Calculated properties

According to DFT-r2SCAN, Li8CeO6 in R-3 has a bulk over shear modulus of 1.61, a longitudinal sound speed of 6.78 km/s, a transverse sound speed of 3.95 km/s, a mean sound speed of 4.38 km/s, a Debye temperature of 613 K and a minimum lattice thermal conductivity of 1.8 W/(m K).
At the r2SCAN+rVV10 level, La10Bi3Te3 in P-62m (remark: metallic, and in good metals electrons carry most of the heat) shows a bulk over shear modulus of 1.94, a longitudinal sound speed of 3.56 km/s, a transverse sound speed of 1.97 km/s, a mean sound speed of 2.19 km/s, a Debye temperature of 204 K and a minimum lattice thermal conductivity of 0.41 W/(m K).
According to DFT-r2SCAN, CoRuP₂ in P2₁/m (remark: metallic, and in good metals electrons carry most of the heat) has a bulk over shear modulus of 1.93, a longitudinal sound speed of 6.92 km/s, a transverse sound speed of 3.83 km/s, a mean sound speed of 4.27 km/s, a Debye temperature of 547 K and a minimum lattice thermal conductivity of 1.5 W/(m K).
At the r2SCAN+rVV10 level, C16H16N6O8 in C2 shows a bulk over shear modulus of 2.68, a longitudinal sound speed of 4.10 km/s, a transverse sound speed of 2.05 km/s, a mean sound speed of 2.30 km/s, a Debye temperature of 324 K and a minimum lattice thermal conductivity of 1.0 W/(m K).
At the DFT-r2SCAN level, Ca2ScSbO6 in P21/c shows a bulk over shear modulus of 1.72, a longitudinal sound speed of 7.87 km/s, a transverse sound speed of 4.50 km/s, a mean sound speed of 5.01 km/s, a Debye temperature of 648 K and a minimum lattice thermal conductivity of 1.8 W/(m K).
At the DFT-r2SCAN level, Sr₂RhSn₈ in P4/mmm (remark: metallic, and in good metals electrons carry most of the heat) shows a bulk over shear modulus of 1.85, a longitudinal sound speed of 3.71 km/s, a transverse sound speed of 2.08 km/s, a mean sound speed of 2.31 km/s, a Debye temperature of 232 K and a minimum lattice thermal conductivity of 0.50 W/(m K).
According to DFT-r2SCAN, TbTiGe in I4/mmm (remark: metallic, and in good metals electrons carry most of the heat) has a bulk over shear modulus of 1.54, a longitudinal sound speed of 4.81 km/s, a transverse sound speed of 2.84 km/s, a mean sound speed of 3.14 km/s, a Debye temperature of 338 K and a minimum lattice thermal conductivity of 0.76 W/(m K).
According to r2SCAN+rVV10, C26H24N2O6 in P-1 has a bulk over shear modulus of 3.46, a longitudinal sound speed of 3.62 km/s, a transverse sound speed of 1.65 km/s, a mean sound speed of 1.86 km/s, a Debye temperature of 267 K and a minimum lattice thermal conductivity of 0.89 W/(m K).
At the r2SCAN+U+rVV10 level, BiFe₂Si₂O₉ in P1 shows a bulk over shear modulus of 1.78, a longitudinal sound speed of 4.90 km/s, a transverse sound speed of 2.78 km/s, a mean sound speed of 3.09 km/s, a Debye temperature of 397 K and a minimum lattice thermal conductivity of 1.1 W/(m K).
According to DFT-r2SCAN, Co3InSnS2 in R-3m has a bulk over shear modulus of 1.68, a longitudinal sound speed of 5.29 km/s, a transverse sound speed of 3.05 km/s, a mean sound speed of 3.38 km/s, a Debye temperature of 405 K and a minimum lattice thermal conductivity of 1.0 W/(m K).
According to r2SCAN+rVV10, CsRb5Bi2 in P3m1 has a bulk over shear modulus of 2.04, a longitudinal sound speed of 2.11 km/s, a transverse sound speed of 1.15 km/s, a mean sound speed of 1.28 km/s, a Debye temperature of 103 K and a minimum lattice thermal conductivity of 0.18 W/(m K).
According to DFT-r2SCAN, La₂Pd₅Si₂ in P4/mmm (remark: metallic, and in good metals electrons carry most of the heat) has a bulk over shear modulus of 2.90, a longitudinal sound speed of 4.51 km/s, a transverse sound speed of 2.19 km/s, a mean sound speed of 2.46 km/s, a Debye temperature of 277 K and a minimum lattice thermal conductivity of 0.71 W/(m K).
At the DFT-r2SCAN level, spinel trihafnium tetranitride shows a bulk over shear modulus of 2.23, a longitudinal sound speed of 5.88 km/s, a transverse sound speed of 3.11 km/s, a mean sound speed of 3.48 km/s, a Debye temperature of 438 K and a minimum lattice thermal conductivity of 1.2 W/(m K).
At the DFT-r2SCAN level, Mg₃Ga₂S₆ in R3 shows a bulk over shear modulus of 2.06, a longitudinal sound speed of 5.13 km/s, a transverse sound speed of 2.79 km/s, a mean sound speed of 3.11 km/s, a Debye temperature of 325 K and a minimum lattice thermal conductivity of 0.73 W/(m K).
At the DFT-r2SCAN level, Rh₅Ga₄Ge in P4/mmm (remark: metallic, and in good metals electrons carry most of the heat) shows a bulk over shear modulus of 3.72, a longitudinal sound speed of 5.16 km/s, a transverse sound speed of 2.30 km/s, a mean sound speed of 2.59 km/s, a Debye temperature of 323 K and a minimum lattice thermal conductivity of 0.95 W/(m K).
At the DFT-r2SCAN level, SrCrRuP₂ in I-4m2 (remark: metallic, and in good metals electrons carry most of the heat) shows a bulk over shear modulus of 1.78, a longitudinal sound speed of 5.12 km/s, a transverse sound speed of 2.90 km/s, a mean sound speed of 3.22 km/s, a Debye temperature of 363 K and a minimum lattice thermal conductivity of 0.87 W/(m K).
At the DFT-r2SCAN level, Na4IrO4 in I4/m shows a bulk over shear modulus of 1.85, a longitudinal sound speed of 4.32 km/s, a transverse sound speed of 2.42 km/s, a mean sound speed of 2.70 km/s, a Debye temperature of 340 K and a minimum lattice thermal conductivity of 0.91 W/(m K).
At the DFT-r2SCAN level, Zr₄MnGa₃ in Pmm2 (remark: metallic, and in good metals electrons carry most of the heat) shows a bulk over shear modulus of 1.82, a longitudinal sound speed of 5.32 km/s, a transverse sound speed of 3.00 km/s, a mean sound speed of 3.34 km/s, a Debye temperature of 371 K and a minimum lattice thermal conductivity of 0.88 W/(m K).
At the DFT-r2SCAN level, Pd₂SnTe in P-6m2 (remark: metallic, and in good metals electrons carry most of the heat) shows a bulk over shear modulus of 3.32, a longitudinal sound speed of 4.06 km/s, a transverse sound speed of 1.88 km/s, a mean sound speed of 2.12 km/s, a Debye temperature of 229 K and a minimum lattice thermal conductivity of 0.57 W/(m K).
At the DFT-r2SCAN level, LiHoW2O8 in P2/c shows a bulk over shear modulus of 2.51, a longitudinal sound speed of 4.32 km/s, a transverse sound speed of 2.20 km/s, a mean sound speed of 2.47 km/s, a Debye temperature of 321 K and a minimum lattice thermal conductivity of 0.93 W/(m K).
According to DFT-r2SCAN, BaNi2In5 in Immm (remark: metallic, and in good metals electrons carry most of the heat) has a bulk over shear modulus of 1.70, a longitudinal sound speed of 3.83 km/s, a transverse sound speed of 2.20 km/s, a mean sound speed of 2.44 km/s, a Debye temperature of 256 K and a minimum lattice thermal conductivity of 0.57 W/(m K).
At the DFT-r2SCAN level, Sc3S2 in R-3c (remark: metallic, and in good metals electrons carry most of the heat) shows a bulk over shear modulus of 3.12, a longitudinal sound speed of 6.27 km/s, a transverse sound speed of 2.97 km/s, a mean sound speed of 3.34 km/s, a Debye temperature of 367 K and a minimum lattice thermal conductivity of 0.93 W/(m K).
At the DFT-r2SCAN level, Ba4Ga2Al3 in C2/m (remark: metallic, and in good metals electrons carry most of the heat) shows a bulk over shear modulus of 1.41, a longitudinal sound speed of 3.23 km/s, a transverse sound speed of 1.95 km/s, a mean sound speed of 2.16 km/s, a Debye temperature of 201 K and a minimum lattice thermal conductivity of 0.39 W/(m K).
At the DFT-r2SCAN level, MoNiPt2 in I4/mmm (remark: metallic, and in good metals electrons carry most of the heat) shows a bulk over shear modulus of 2.27, a longitudinal sound speed of 5.23 km/s, a transverse sound speed of 2.76 km/s, a mean sound speed of 3.08 km/s, a Debye temperature of 380 K and a minimum lattice thermal conductivity of 1.0 W/(m K).
According to DFT-r2SCAN, TiW in Pmma (remark: metallic, and in good metals electrons carry most of the heat) has a bulk over shear modulus of 3.08, a longitudinal sound speed of 4.70 km/s, a transverse sound speed of 2.24 km/s, a mean sound speed of 2.52 km/s, a Debye temperature of 296 K and a minimum lattice thermal conductivity of 0.80 W/(m K).
According to DFT-r2SCAN, orthorhombic magnesium germanium nitride in Pna2₁ has a bulk over shear modulus of 1.76, a longitudinal sound speed of 8.03 km/s, a transverse sound speed of 4.56 km/s, a mean sound speed of 5.07 km/s, a Debye temperature of 664 K and a minimum lattice thermal conductivity of 1.8 W/(m K).
At the DFT-r2SCAN level, Sc₃Au₂In₂ in Cmmm (remark: metallic, and in good metals electrons carry most of the heat) shows a bulk over shear modulus of 2.30, a longitudinal sound speed of 3.95 km/s, a transverse sound speed of 2.07 km/s, a mean sound speed of 2.32 km/s, a Debye temperature of 250 K and a minimum lattice thermal conductivity of 0.59 W/(m K).
At the DFT-r2SCAN level, YAg₃Ti₄O₁₂ in Im-3 (remark: metallic, and in good metals electrons carry most of the heat) shows a bulk over shear modulus of 2.37, a longitudinal sound speed of 7.44 km/s, a transverse sound speed of 3.87 km/s, a mean sound speed of 4.33 km/s, a Debye temperature of 580 K and a minimum lattice thermal conductivity of 1.7 W/(m K).
According to r2SCAN+rVV10, K₂NaInBi₂ in Ibam has a bulk over shear modulus of 1.83, a longitudinal sound speed of 2.57 km/s, a transverse sound speed of 1.44 km/s, a mean sound speed of 1.61 km/s, a Debye temperature of 145 K and a minimum lattice thermal conductivity of 0.28 W/(m K).
According to DFT-r2SCAN, MoSCl in F-43m has a bulk over shear modulus of 1.63, a longitudinal sound speed of 5.03 km/s, a transverse sound speed of 2.92 km/s, a mean sound speed of 3.24 km/s, a Debye temperature of 360 K and a minimum lattice thermal conductivity of 0.84 W/(m K).
According to DFT-r2SCAN, LaY₇ in Fm-3m (remark: metallic, and in good metals electrons carry most of the heat) has a bulk over shear modulus of 1.62, a longitudinal sound speed of 3.73 km/s, a transverse sound speed of 2.17 km/s, a mean sound speed of 2.41 km/s, a Debye temperature of 221 K and a minimum lattice thermal conductivity of 0.43 W/(m K).
According to DFT-r2SCAN, FeIrGa in P-62m (remark: metallic, and in good metals electrons carry most of the heat) has a bulk over shear modulus of 2.74, a longitudinal sound speed of 4.74 km/s, a transverse sound speed of 2.35 km/s, a mean sound speed of 2.64 km/s, a Debye temperature of 326 K and a minimum lattice thermal conductivity of 0.90 W/(m K).